Calculated properties

Mg₂Sr (space group Imma, orthorhombic)
functional: r²SCAN
resistivity times mean free path along worst axis: 19.9 ×10⁻¹⁶ Ω m²

CdTe(110) [F-43m]/Sr₂ZnN₂(001) [I4/mmm]
functional: r2SCAN+rVV10 with HSE06 band edges
valence offset (film less substrate): -1.26 eV
conduction offset (film less substrate): -1.59 eV